NpAuSr₂S₅ in Cmc2₁, Mössbauer hyperfine parameters of 237Np by r2SCAN => Np Mössbauer shift δ (w.r.t. NpAl₂) -3 mm/s